Simulation summary

* Bi$_{6}$Rh$_{2}$Li (R$\bar{3}$, No. 148): r2SCAN+D4 ΔE vs. competing phases 49 meV per atom, total DOS at the Fermi energy 0.34 per eV per atom